DFT-r2SCAN run on arsenopyrite-type FeAsTe finished: temperature derivative of the conduction band minimum energy at 300 K without thermal expansion = -0.14 meV/K, conduction band edge shift due to zero-point motion in a fixed cell = -33 meV, CBM renormalization at 300 K without thermal expansion = -60 meV